DFT results

| Crystal | Symmetry | Method | Unit cell volume (Z = 2) [Å³] |
|---|---|---|---|
| orthorhombic AgCuIn$_{2}$ | #38 | PBEsol | 149.9 |